First-principles data

YScIn4N6 in C2/m by LDA -> electron band mass 0.12 m_e
amorphous Mg36Al33Si31 oxide by r²SCAN+rVV10 (remark: a learned potential made the glass; this method failed its lab check; its conductivities tend to be low) -> κAF at 600 K 1.45 W/(m K)
NiMn2SnO6 in P1 by r²SCAN+U -> C45 -0.8 GPa, C46 2.8 GPa, C56 6.2 GPa
YRh3C in Pm-3m, electrons by HSE06+SOC -> Seebeck coefficient α for a doping density of 1e+18/cm³ at 300 K -10 μV/K, Seebeck coefficient α for a doping density of 1e+19/cm³ at 300 K -10 μV/K, Seebeck coefficient α for a doping density of 1e+20/cm³ at 300 K -11 μV/K, Seebeck coefficient α for a doping density of 1e+21/cm³ at 300 K -11 μV/K